DFT results

A (11-1) slab of C8H10BaN2O7 [C2/c, #15] (terminated by H2O (out of CH4O2N) over CH, C (out of CO), O (out of CO), H, BaCO, CH2ON (out of CH4O2N) and CON) was studied in r2SCAN+rVV10, where its surface energy equals 0.3 J/m².

Within r2SCAN+rVV10, Rb3Se3TaTe [R3m, #160] is found to have a hull distance of 32 meV/atom, a cohesive energy of the solid of 3.91 eV per atom, a density ρ of 4.57 g/cm3 and an E_form (SOC) of -1.224 eV per atom.

ordered In0.5Ga0.5O [R3m, #160] was studied in HSE06+D3, where its formation energy per atom equals -1.3 eV per atom.

HfO3Zn [R3c, #161] was studied in vdW-DF, where its volume per atom equals 12 Å³ per atom.

Within MS1, Ca4CdSn2 [R-3m, #166] (remark: doubtful: it includes the strain energy of another functional's geometry) is found to have a formation energy per atom of -0.6 eV per atom.

Within WC, N2O8SnSr [C2/m, #12] is found to have a computed minimum direct band gap of 2.788 eV.

Within MACE-MPA-0+D3(BJ) (machine-learned potential), BCuHg2S4 [I-4, #82] is found to have a single-crystal elastic constant C44 of 34.63 GPa, a Voigt-Reuss-Hill Poisson ratio ν_VRH of 0.376, a longitudinal wave velocity of the polycrystalline aggregate of 4.076 km/s, a polycrystalline transverse sound velocity of 1.817 km/s and a Debye temperature from elastic wave velocities of 229.2 K.

Bi2O2(SO4) [C2/c] was studied in r²SCAN, where its hull distance equals 0.0 meV/atom, its cohesive energy of the solid equals 4.21 eV per atom, its density ρ equals 7.68 g/cm3 and its E_form (SOC) equals -1.366 eV per atom.